Calculated properties

strontium orthotellurate (Sr3TeO6) (P-1) was studied in DFT-HSE06, where its net moment equals 0.00 μB/formula unit.
BaMgZn4 (P6/mmm) was studied in DFT-r2SCAN, where its net moment equals 0.00 μB/formula unit.
Within r2SCAN+U, MnTiV4O14 (R-3) is found to have a net moment of 0.00 μB/formula unit.
inverse trirutile Cr2WO6 was studied in DFT-r2SCAN, where its net moment equals 0.00 μB/formula unit.
Within DFT-r2SCAN, LiMgPdSn-type CrFeCoGa (remark: doubtful: the cells may be in different spin or electronic states, so their differences needn't come from the stated change) is found to have a net moment of 7.60 μB/formula unit.
RuCoSi2 (P21) was studied in DFT-PBE (remark: other calculations of this phase find no net moment), where its net moment equals 0.72 μB/formula unit.
Within r2SCAN+rVV10, Hf3TeSe5 (P31m) is found to have a net moment of 0.00 μB/formula unit.
cubic perovskite strontium hafnate was studied in DFT-PBE, where its net moment equals 0.00 μB/formula unit.
Within r2SCAN+rVV10, Ni2MnTe3 (P6_3/mmc) is found to have a net moment of 0.00 μB/formula unit.
Tl2HgSe4 (I-4) was studied in r2SCAN+rVV10, where its net moment equals 0.00 μB/formula unit.
LiGaNpCl6 (P4_2nm) was studied in r2SCAN+U, where its net moment equals 3.00 μB/formula unit.
Ba2CrP2 (Ibam) was studied in DFT-r2SCAN, where its net moment equals 0.00 μB/formula unit.
CdAlSbS (R3m) was studied in DFT-HSE06, where its net moment equals 0.00 μB/formula unit.
Lu2YPt2 (Pnma) was studied in DFT-r2SCAN, where its net moment equals 0.00 μB/formula unit.
Rh2MoWO10 (Pmm2) was studied in DFT-HSE06 (remark: doubtful; another spin order may be lower), where its net moment equals 2.48 μB/formula unit.
Ca5Cr2Hg (Ibam) was studied in DFT-PBE, where its net moment equals 0.00 μB/formula unit.
Within DFT (LDA), RbAlSi2O6 (C222_1) is found to have a net moment of 0.00 μB/formula unit.
Within DFT-r2SCAN, ZrNiH (Cmcm) is found to have a net moment of 0.00 μB/formula unit.
Within DFT-PBEsol, Ti2MnCuAl4 (P4/mmm) is found to have a net moment of 0.00 μB/formula unit.
CoPt2Ni (P4/mmm) was studied in HISS, where its net moment equals 4.39 μB/formula unit.
Within DFT-r2SCAN, silver hexacyanoiridate (Ag3Ir(CN)6) (Im-3m) is found to have a net moment of 0.00 μB/formula unit.
Within DFT-r2SCAN, K4CdV5O15Cl (P4) is found to have a net moment of 0.00 μB/formula unit.
CdInGaS4 (R3m) was studied in r2SCAN+rVV10, where its net moment equals 0.00 μB/formula unit.
rock-salt CrN (Fm-3m) was studied in AM05 (remark: not the ground state), where its net moment equals 1.50 μB/formula unit.
CsCd2As2 (I4/mmm) was studied in DFT-PBEsol, where its net moment equals 0.00 μB/formula unit.
MnCr2VO6 (P1) was studied in r2SCAN+U, where its net moment equals 0.00 μB/formula unit.
PuPd6Au (P4/mmm) was studied in DFT-r2SCAN, where its net moment equals 0.00 μB/formula unit.
Within DFT-r2SCAN, Hf3Ni7 (P-1) is found to have a net moment of 0.00 μB/formula unit.
Within PBE0, Ca12V7WO32 (P1) is found to have a net moment of 1.00 μB/formula unit.
kagome metal CsTi3Bi5 was studied in DFT-PBEsol, where its net moment equals 0.00 μB/formula unit.
Ba3Bi5O12 (Ia-3d) was studied in DFT-r2SCAN, where its net moment equals 0.00 μB/formula unit.
Within r2SCAN+U, PtWO4 (Pnma) is found to have a net moment of 0.00 μB/formula unit.